Calculated properties

With r2SCAN+rVV10, we obtain for Al2Ca4Si2O11 in C2, No. 5 a magnetic moment per formula unit of 0.00 μB.
With r2SCAN, we obtain for Rh5Mn2SiB2 in P4/mbm, No. 127 a total spin moment of 0.00 μB per formula unit.
Calculations on Cu5Sc3Y2Ge5 in R3m, No. 160 with r2SCAN yield a magnetic moment per formula unit of 0.00 μB.
With r2SCAN, we obtain for AgAlO2 in P63/mmc a total spin moment of 0.00 μB per formula unit.
Calculations on MnRbSe2 in I-4m2, No. 119 with PBEsol+SOC yield a total magnetic moment per formula unit of 4.00 μB.
With r2SCAN, we obtain for MnLi31O8SeCl15 in Cm, No. 8 a net magnetic moment of 0.00 μB per formula unit.
Calculations on MnHgH6 in C2/m, No. 12 with LDA (remark: another spin order may be lower) yield a net moment of 2.92 μB/formula unit.
With r2SCAN+U, we obtain for Mo2La5O12 in P1, No. 1 a net moment per formula unit of 0.00 μB.